{"formula": "cadmoindite (cadmium thioindate)", "xc": "LDA", "unit cell volume (56 atoms) [Å³]": 1261}
{"formula": "trigonal Hf2Zr5Ti2O9", "sg": "No. 157", "xc": "r2SCAN+U", "unit-cell volume [Å³]": 220.9, "number of formula units Z": 1}
{"formula": "hexagonal La2TbTiO6", "sg": "No. 189", "xc": "r2SCAN+U", "volume of the unit cell [Å³]": 476.7, "number of atoms in the cell": 30}
{"formula": "trigonal Zr2Sn3S7Se3", "sg": "No. 156", "xc": "MACE-MPA-0+D3(BJ) (machine-learned potential)", "unit cell volume [Å³]": 341.3, "number of atoms in the cell": 15}
{"formula": "monoclinic La4NiZn", "sg": "No. 11", "xc": "r²SCAN", "cell volume (Z = 2) [Å³]": 359.9}
{"formula": "monoclinic Sr4CrFeO6", "sg": "No. 12", "xc": "PBEsol", "remark": "doubtful", "cell volume V [Å³]": 338.5, "number of atoms in the cell": 24}
{"formula": "Sn4SiO10", "sg": "P21", "xc": "r2SCAN+rVV10", "cell volume [Å³]": 708.0, "number of formula units Z": 4}
{"formula": "trigonal Co3Ag2Ru3", "sg": "No. 156", "xc": "PET-OMat-S (machine-learned potential)", "remark": "not the ground state", "conventional cell volume [Å³]": 109.7, "number of atoms in the cell": 8}
{"formula": "2H-zinc monosulfide", "xc": "LDA", "cell volume (Z = 2) [Å³]": 75.86, "volume per atom [Å³]": 18.97}
{"formula": "orthorhombic Nb5Bi", "sg": "No. 65", "xc": "SevenNet-l3i5 (machine-learned potential)", "remark": "doubtful: it relaxed to a cell whose proportions differ from the given one's by over 8%", "cell volume (Z = 2) [Å³]": 231.4}
{"formula": "tetragonal LiSb2NbO6", "sg": "No. 99", "xc": "SevenNet-0+D3(BJ) (machine-learned potential)", "volume of the unit cell [Å³]": 145.9, "number of atoms in the cell": 10, "volume per atom [Å³]": 14.59}
{"formula": "orthorhombic Ti2NbN3", "sg": "No. 71", "xc": "PBE", "volume of the conventional unit cell [Å³]": 120.1, "number of formula units Z": 2}
{"formula": "InSb", "sg": "Pmmn", "xc": "PBE", "conventional cell volume (Z = 2) [Å³]": 113.1}
{"formula": "Zr3SiO8", "sg": "R-3m", "xc": "PBE", "unit cell volume (hexagonal axes) [Å³]": 387.5, "number of atoms in the cell": 36}
{"formula": "hexagonal WN (tungsten mononitride)", "sg": "No. 186", "xc": "rVV10", "unit cell volume (Z = 2) [Å³]": 48.48}
{"formula": "trigonal SrLuZn2Ga2", "sg": "No. 164", "xc": "SevenNet-l3i5 (machine-learned potential)", "volume of the unit cell (Z = 1) [Å³]": 133.2, "volume per atom [Å³]": 22.19}
{"formula": "In2AlPSb2", "sg": "I-4m2", "xc": "LDA", "conventional cell volume [Å³]": 345.7, "number of atoms in the cell": 12, "volume per atom [Å³]": 28.81}
{"formula": "orthorhombic BaSrMg5Au5", "sg": "No. 47", "xc": "PBEsol", "unit cell volume (Z = 1) [Å³]": 269.8}
{"formula": "La4CuPtO8", "sg": "Cmmm", "xc": "MACE-MPA-0 (machine-learned potential)", "unit cell volume [Å³]": 424.3, "number of atoms in the cell": 28, "volume per atom [Å³]": 15.15}
{"formula": "tetragonal Ti10Mn8FeRu", "sg": "No. 139", "xc": "MACE-MPA-0 (machine-learned potential)", "volume of the conventional unit cell (Z = 2) [Å³]": 534.2}
{"formula": "monoclinic CuMn(CO3)2", "sg": "No. 12", "xc": "r2SCAN+U", "cell volume [Å³]": 231.0, "number of formula units Z": 2}
{"formula": "rhombohedral NaBrF2", "sg": "No. 166", "xc": "PBEsol", "conventional cell volume (hexagonal axes) [Å³]": 218.3, "number of atoms in the cell": 12}
{"formula": "trigonal TiSnTe4", "sg": "No. 156", "xc": "LDA", "unit-cell volume [Å³]": 169.8, "number of formula units Z": 1, "volume per atom [Å³]": 28.31}
{"formula": "monoclinic TiZr2TaSe8", "sg": "No. 10", "xc": "r2SCAN+D3(BJ)+SOC", "unit cell volume [Å³]": 284.3, "number of atoms in the cell": 12}